PET-OMATPES (a learned potential that was trained on r2SCAN), at its own relaxed structure and not DFT's gives CaC2-type lutetium dicarbide a cell volume V of 76.20 Å³ and a number of formula units Z of 2.
PBEsol gives AgAlFBr₃ [P1] a cell volume V (6 atoms) of 177.1 Å³.
LAK predicts that LaYSn2 [Amm2] has a cell volume V (Z = 2) of 250.2 Å³.
r2SCAN+U gives cobalt metavanadate [C2/c] a cell volume V of 479.5 Å³, a number of formula units Z of 4 and a volume per atom of 13.32 Å³.
OFR2 gives Sr2Ni4Mg3Zn3 [Cmmm] a cell volume V of 426.5 Å³, a number of atoms in the cell of 24 and a volume per atom of 17.77 Å³.
PBE predicts that NbTa [Cmmm] has a cell volume V of 72.83 Å³, a number of atoms in the cell of 4 and a volume per atom of 18.21 Å³.
r2SCAN gives K₄In₄Po₃Te [Cm] a cell volume V (24 atoms) of 930.1 Å³.
r2SCAN+rVV10 predicts that NaSrGeSe [P-42m] has a cell volume V of 451.7 Å³, a number of formula units Z of 4 and a volume per atom of 28.23 Å³.
PBEsol predicts that La₃ZnCd₂ [P4/mmm] has a cell volume V of 164.9 Å³, a number of atoms in the cell of 6 and a volume per atom of 27.48 Å³.
PBEsol gives chromium titanium aluminum carbide [P6₃/mmc] a cell volume V of 127.0 Å³ and a number of formula units Z of 2.
PET-MAD-S 1.6 (machine-learned potential) gives Nb₂Ta₃Al [R3̄m] a cell volume V (hexagonal axes) of 328.3 Å³ and a number of formula units Z of 3.
r2SCAN+rVV10 predicts that AuRhCl₄ [C2/c] has a cell volume V of 643.0 Å³ and a number of atoms in the cell of 24.
PBEsol gives NiCu2In3 [P3m1] a cell volume V (Z = 1) of 107.5 Å³ and a volume per atom of 17.92 Å³.
MACE-MPA-0+D3(BJ) (machine-learned potential) predicts that SrBaTi₂O₆ [Pmm2] has a cell volume V of 125.2 Å³, a number of formula units Z of 1 and a volume per atom of 12.52 Å³.
PET-OMat-S (machine-learned potential) gives W₂IrNi [P4/mmm] a cell volume V (Z = 1) of 57.28 Å³.
r2SCAN predicts that sodium azide [R3̄m] has a cell volume V (hexagonal axes, 12 atoms) of 172.1 Å³.
PBE predicts that body-centered tetragonal zinc oxide has a cell volume V (8 atoms) of 103.9 Å³.
r2SCAN predicts that LaAgMgTeO6 [P21] has a cell volume V (20 atoms) of 245.0 Å³.
r2SCAN gives RbAlPH [P6₃mc] a cell volume V of 174.0 Å³ and a number of formula units Z of 2.
optB86b-vdW gives θ-TaN [P-6m2] a cell volume V of 21.65 Å³ and a number of atoms in the cell of 2.
PET-OMat-S (machine-learned potential) predicts that ZrAlCSi [R3m] has a cell volume V (hexagonal axes, Z = 3) of 177.9 Å³ and a volume per atom of 14.82 Å³.
r2SCAN+rVV10 gives Rb₃Sb₂Br₉ [P2₁/c] a cell volume V of 1985 Å³ and a number of atoms in the cell of 56.
HSE06 predicts that Ir₂Pt₂Cu₃ [C2/m] has a cell volume V of 191.1 Å³ and a number of atoms in the cell of 14.
r2SCAN+D4 gives alpha-hafnium nitride bromide a cell volume V (6 atoms) of 128.3 Å³.
PBEsol gives ZrClF [P6₃/mmc] a cell volume V (6 atoms) of 133.1 Å³.
PBE gives Hf₃Mn [P4/mmm] a cell volume V (Z = 1) of 76.02 Å³ and a volume per atom of 19.00 Å³.
r2SCAN+rVV10 predicts that Li4Zn7Sn3P10 [C2] has a cell volume V (48 atoms) of 905.8 Å³ and a volume per atom of 18.87 Å³.
r2SCAN predicts that Hf2RhIr [Cmcm] has a cell volume V (16 atoms) of 284.5 Å³.
WC predicts that FePt3 [P4/mmm] (remark: not the ground state) has a cell volume V of 57.47 Å³ and a number of atoms in the cell of 4.
LDA gives potassium [Im3̄m] a cell volume V (2 atoms) of 134.2 Å³.
PBE gives fcc silver a cell volume V of 71.48 Å³ and a number of atoms in the cell of 4.
HISS gives Ni₄Au₃In₃ [P2/m] a cell volume V (Z = 1) of 165.1 Å³.